Calculated properties

Q: What does r2SCAN meta-GGA give for monoclinic RhBi2 (P2_1/c, no. 14)?
A: The density is 11.63 g/cc, the energy relative to competing phases is -39 meV per atom, the cohesion energy is 3.56 eV per atom and the density of states at the Fermi energy is 0.17 per eV per atom.
In experiments on RhBi2 (P21/c), the density is 11.86 g/cm³ (arsenopyrite, 298 K).

Task: estimate the HSE06@PBE result for Ba2OS (P3m1).
Answer: calculated minimum vertical band gap 3.753 eV